[r2SCAN+rVV10] C20H12FIO2S [P-1]: first-neighbor distance r(C–H) = 1.08 angstrom, first-neighbor distance r(C–F) = 1.34 angstrom, first-neighbor distance r(C–O) = 1.36 angstrom, NN C–C separation = 1.38 angstrom, first-neighbor distance r(O–S) = 1.49 angstrom, first-neighbor distance r(C–I) = 2.10 angstrom
[DFT-r2SCAN] CrNi5P [P4/mmm]: first-neighbor distance r(Ni–P) = 2.21 angstrom, first-neighbor distance r(Cr–Ni) = 2.52 angstrom
[r2SCAN+U] Fe2InO4 [Cm]: first-neighbor distance r(Fe–O) = 2.03 angstrom, first-neighbor distance r(In–O) = 2.05 angstrom
[DFT-r2SCAN] K2Si2O5 [Cc]: first-neighbor distance r(Si–O) = 1.56 angstrom, first-neighbor distance r(K–O) = 2.58 angstrom
[r2SCAN+rVV10] RbCuAuBr6 [P1]: first-neighbor distance r(Cu–Br) = 2.35 angstrom, first-neighbor distance r(Au–Br) = 2.42 angstrom, first-neighbor distance r(Rb–Br) = 3.43 angstrom
[DFT-r2SCAN] HfRhCuSn [F-43m]: first-neighbor distance r(Cu–Sn) = 2.78 angstrom, first-neighbor distance r(Hf–Rh) = 2.78 angstrom, first-neighbor distance r(Rh–Sn) = 2.78 angstrom
[DFT-r2SCAN] Ti2MnCoRh2Al2 [P-4m2]: first-neighbor distance r(Co–Al) = 2.59 angstrom, first-neighbor distance r(Rh–Al) = 2.59 angstrom, first-neighbor distance r(Ti–Co) = 2.59 angstrom, first-neighbor distance r(Ti–Rh) = 2.59 angstrom, first-neighbor distance r(Ti–Mn) = 2.64 angstrom
[DFT-r2SCAN] CeTh3N4 [Cmmm]: first-neighbor distance r(Th–N) = 2.55 angstrom, first-neighbor distance r(Ce–N) = 2.60 angstrom
[DFT-r2SCAN] RhTe2 [C2/m]: first-neighbor distance r(Rh–Te) = 2.61 angstrom
[DFT-r2SCAN] Sc5Co2AgIn2 [P4/mbm]: first-neighbor distance r(Sc–Co) = 2.47 angstrom, first-neighbor distance r(Sc–Ag) = 2.93 angstrom, first-neighbor distance r(Co–In) = 3.00 angstrom
[DFT-r2SCAN] SrMgIn11 [C2/m]: NN In–In separation = 3.00 angstrom, first-neighbor distance r(Mg–In) = 3.00 angstrom, first-neighbor distance r(Sr–In) = 3.79 angstrom
[DFT-r2SCAN] Ca2Ag3 [Cmce]: NN Ag–Ag separation = 2.76 angstrom, first-neighbor distance r(Ca–Ag) = 3.10 angstrom
[DFT-r2SCAN] Ca3Pt4Si2 [C2/m]: first-neighbor distance r(Pt–Si) = 2.33 angstrom, first-neighbor distance r(Ca–Pt) = 2.93 angstrom
[r2SCAN+U] Sr2InUO6 [P21/c]: first-neighbor distance r(U–O) = 2.15 angstrom, first-neighbor distance r(In–O) = 2.18 angstrom, first-neighbor distance r(Sr–O) = 2.51 angstrom
[DFT-r2SCAN] Co7P4 [P-6m2]: first-neighbor distance r(Co–P) = 2.14 angstrom
[DFT-r2SCAN] Rh2AgSn2 [P4/mbm]: first-neighbor distance r(Rh–Sn) = 2.66 angstrom, first-neighbor distance r(Rh–Ag) = 2.92 angstrom
[r2SCAN+U] MnPaF6 [R-3]: first-neighbor distance r(Mn–F) = 2.11 angstrom, first-neighbor distance r(Pa–F) = 2.20 angstrom
[r2SCAN+rVV10] Cs2InAlCl6 [Fm-3m]: first-neighbor distance r(Al–Cl) = 2.33 angstrom, first-neighbor distance r(In–Cl) = 2.97 angstrom, first-neighbor distance r(Cs–Cl) = 3.77 angstrom
[r2SCAN+U] CaMn3(P2O7)2 [P21/c]: first-neighbor distance r(P–O) = 1.51 angstrom, first-neighbor distance r(Mn–O) = 2.14 angstrom, first-neighbor distance r(Ca–O) = 2.43 angstrom
[DFT-r2SCAN] La2Cu3Zn5 [Ibam]: first-neighbor distance r(Cu–Zn) = 2.48 angstrom, first-neighbor distance r(La–Cu) = 3.03 angstrom
[DFT-r2SCAN] Ba3SrBe2O6 [P-3m1]: first-neighbor distance r(Be–O) = 1.53 angstrom, first-neighbor distance r(Sr–O) = 2.43 angstrom, first-neighbor distance r(Ba–O) = 2.67 angstrom
[DFT-r2SCAN] Rh2TaGe [Cmcm]: first-neighbor distance r(Rh–Ge) = 2.47 angstrom, first-neighbor distance r(Rh–Ta) = 2.74 angstrom
[DFT-r2SCAN] Ta2Fe3Ru [P63/mmc]: NN Fe–Fe separation = 2.35 angstrom, first-neighbor distance r(Fe–Ru) = 2.50 angstrom, first-neighbor distance r(Ta–Ru) = 2.86 angstrom
[r2SCAN+rVV10] SnSbAs2 [Cm]: first-neighbor distance r(Sb–As) = 2.68 angstrom, first-neighbor distance r(Sn–As) = 2.71 angstrom
[DFT-r2SCAN] Sr5Mg3 [P4/mmm]: first-neighbor distance r(Sr–Mg) = 3.63 angstrom
[r2SCAN+rVV10] TaSe5 [Cmcm]: NN Se–Se separation = 2.33 angstrom, first-neighbor distance r(Ta–Se) = 2.61 angstrom
[DFT-r2SCAN] Mg3PdAg2 [P-3m1]: first-neighbor distance r(Mg–Ag) = 2.75 angstrom, first-neighbor distance r(Mg–Pd) = 2.77 angstrom
[r2SCAN+rVV10] C26H39Cl2N2O4Sc [C2]: first-neighbor distance r(H–C) = 1.08 angstrom, first-neighbor distance r(N–C) = 1.29 angstrom, first-neighbor distance r(C–O) = 1.34 angstrom, NN C–C separation = 1.39 angstrom, first-neighbor distance r(Sc–C) = 2.27 angstrom, first-neighbor distance r(Sc–Cl) = 2.45 angstrom
[r2SCAN+rVV10] KNiPuSe3 [P21/m]: first-neighbor distance r(Ni–Se) = 2.37 angstrom, first-neighbor distance r(Pu–Se) = 2.83 angstrom, first-neighbor distance r(K–Se) = 3.29 angstrom
[DFT-r2SCAN] SrCeI4 [C2/c]: first-neighbor distance r(Ce–I) = 3.34 angstrom, first-neighbor distance r(Sr–I) = 3.36 angstrom
[DFT-r2SCAN] Mn3CoRh2As3 [Amm2]: first-neighbor distance r(Co–As) = 2.32 angstrom, first-neighbor distance r(Rh–As) = 2.45 angstrom, first-neighbor distance r(Mn–As) = 2.57 angstrom
[r2SCAN+rVV10] Tl2PbCl2F2 [I4/mmm]: first-neighbor distance r(Pb–F) = 2.36 angstrom, first-neighbor distance r(Pb–Cl) = 2.90 angstrom, first-neighbor distance r(Tl–Cl) = 3.00 angstrom